1. YCu2In intermetallic (space group P6_3/mmc): r²SCAN average interband ε₂ between 800 and 2500 nm 27
2. La4PtPTe2 (space group P2/m): r2SCAN+rVV10 average interband ε₂ between 800 and 2500 nm 11
3. Ti2ZnN (titanium zinc nitride) (space group Cmcm): r²SCAN average interband ε₂ between 800 and 2500 nm 34
4. Ag2Au3Sb (silver gold antimonide) (space group Cmmm): r²SCAN average interband ε₂ between 800 and 2500 nm 42